First-principles data

## K4Na2AsBi (P-6m2)
sX-LDA results
cell volume: 271.4 Å³
number of atoms in the cell: 8
volume per atom: 33.92 Å³

## low quartz (silicon dioxide)
LAK results
cell volume (Z = 3): 112.8 Å³

## Sc2MgHfRh4 (R-3m, No. 166)
r2SCAN results
cell volume (hexagonal axes): 390.5 Å³
number of atoms in the cell: 24

## Au2MoO4 (C222, No. 21)
r2SCAN+rVV10 results
cell volume: 217.4 Å³
number of formula units Z: 2
volume per atom: 15.53 Å³

## YPt3Ga4 (P4/mmm)
r2SCAN results
cell volume (8 atoms): 145.2 Å³

## NaReO4 (I41/a)
HSE06 results
cell volume: 347.5 Å³
number of formula units Z: 4
volume per atom: 14.48 Å³

## MoZn6 (Fm-3m, No. 225)
r2SCAN results
cell volume: 442.4 Å³
number of atoms in the cell: 28

## Y2LuB6 (R-3m)
PET-OMAD-S (machine-learned potential) results
cell volume (hexagonal axes, Z = 3): 310.0 Å³

## FeCo4 (I4/m)
PET-OMat-S (machine-learned potential) results
cell volume: 112.0 Å³
number of formula units Z: 2

## Zr4NiCo (I422, No. 97)
mBEEF results
cell volume (Z = 2): 215.2 Å³

## K2CaSnF6 (Pc, No. 7)
r2SCAN+rVV10 results
cell volume: 340.6 Å³
number of atoms in the cell: 20
volume per atom: 17.03 Å³

## orthorhombic SrPbO3 (Pnma)
r2SCAN+D4 results
cell volume: 293.2 Å³
number of formula units Z: 4

## Cs2LiIrO6 (Fm-3m, No. 225)
r2SCAN results
cell volume (Z = 4): 615.9 Å³

## SrCaTe2 (P4/mmm, No. 123)
PBEsol results
cell volume: 135.4 Å³
number of formula units Z: 1

## WCrO6 (P2_1/m, No. 11)
rev-vdW-DF2 results
cell volume: 195.3 Å³
number of formula units Z: 2
volume per atom: 12.20 Å³

## Pt2PdSn (P4/mmm, No. 123)
r2SCAN+SOC results
cell volume: 64.64 Å³
number of atoms in the cell: 4

## NbBe2C2 (P-3m1, No. 164)
r2SCAN results
cell volume: 43.10 Å³
number of formula units Z: 1
volume per atom: 8.620 Å³

## Sc2RhSi2 (C2/m, No. 12)
r2SCAN results
cell volume: 340.2 Å³
number of formula units Z: 4

## Y2CdO4 (Fd-3m, No. 227)
r2SCAN results
cell volume (Z = 8): 864.6 Å³

## chalcopyrite CuGaTe2 (I-42d)
SOGGA results
cell volume: 423.1 Å³
number of atoms in the cell: 16

## In7NP3As3 (R3m, No. 160)
PBEsol results
cell volume (hexagonal axes): 1052 Å³
number of atoms in the cell: 42

## Ba4AsBr5 (Immm, No. 71)
r2SCAN results
cell volume (Z = 2): 813.2 Å³

## Mn4CoNi3 (Fmm2)
MEAM (force field) results
remark: not the ground state
cell volume: 373.3 Å³
number of formula units Z: 4

## Hf3TiO8 (C2/m)
PBEsol results
cell volume (24 atoms): 286.2 Å³